Compound; Space group; Method; Unit cell volume (14 atoms) [Å³]
monoclinic Fe₂Co₅; C2/m; MEAM (force field); 157.7